Formula  Space group  Case  Theory  Remark  Conductivity effective mass along a at 300 K [mₑ]  c-axis conductivity mass at 300 K [mₑ]
cristobalite-like germanium(IV) selenide  I4̄2d  hole-type charge carriers  PBEsol on HSE06 bands with spin–orbit coupling  -  0.90  0.44
Bi2O2Se  I4/mmm  electrons  PBEsol on HSE06 bands with spin–orbit coupling  The power factor isn't converged with the carriers' mesh of wavevectors  0.15  0.52